First-principles data

With OFR2, we obtain for Sn₄AgAuPd₂ (P-3m1) (+1% [0001] uniaxial strain) a theoretical E_gap of 0.00 eV.

Calculations on In₂CaF₈ (C2/m) with r²SCAN yield a calculated density of 4.39 g/cm³, an E_compound − E_competing phases of 33 meV per atom and an E_coh of 4.43 eV per atom.

Calculations on NbLu₂YO₇ (Cmcm) (in the LaLu₂NbO₇ lattice) with HSE yield a theoretical minimum direct energy gap of 4.364 eV.

Calculations on In₂Pt₂Ce (P2₁/m) with r²SCAN yield a N(EF) with SOC of 0.74 per eV per atom.

Calculations on the (100) surface plane of GaMnNi₂ (I4/mmm) (slab thickness = 5.6 Å) with PBEsol+DMFT yield a maximum dynamically screened moment of a d shell in the paramagnetic state of 3.843 μB and a largest unscreened (instantaneous) d-shell local moment of 3.930 μB.

Calculations on the Mg_{Sc} defect in orthorhombic lanthanum scandium oxide with DD-RSH-CAM yield an ε(+/−) − Ev of 1.44 eV and an Ec − ε(+/−) of 5.78 eV.

With optB88-vdW, we obtain for TaSnTiS₆ (R3) (-0.8% isotropic strain within the (0001) plane) a density of states within about 0.2 eV of the Fermi energy of 0.206 states/eV per atom.

Calculations on CB electrons in beta-HfB₂O₅ with r²SCAN + SOC yield a thermopower S with 1e+18 carriers/cm³ at 900 K of -782 μV/K, a thermopower S with 1e+19 carriers/cm³ at 900 K of -584 μV/K, a thermopower S with 1e+20 carriers/cm³ at 900 K of -387 μV/K and a thermopower S with 1e+21 carriers/cm³ at 900 K of -197 μV/K.

With HSE, we obtain for a randomly substituted solid solution of Bi₀.₇₅Gd₁.₂₅Sn₂O₇ (Fd-3m) (remark: The cell didn't keep the structure that is given, since the atoms of one kind of site moved 0.17 Å together, so its values are those of a distorted form) a theoretical E_gap of 4.44 eV.

Calculations on CB electrons in Bi₂Pd₃S₂ (C2/m) with HSE06 + SOC yield a thermopower S with 1e+18 carriers/cm³ at 300 K of -5 μV/K, a thermopower S with 1e+19 carriers/cm³ at 300 K of -5 μV/K, a thermopower S with 1e+20 carriers/cm³ at 300 K of -5 μV/K and a thermopower S with 1e+21 carriers/cm³ at 300 K of -2 μV/K.

Calculations on AuCa₂Na₃O₆ (C2/m) with r²SCAN yield a 46 component of the elastic stiffness tensor in Voigt notation of -4.1 GPa.

Calculations on Ni₃Ag₂F₈ (C2/m) with r²SCAN+U yield an energy above hull (E_hull) of 44 meV per atom and a calculated density of 5.11 g/cm³.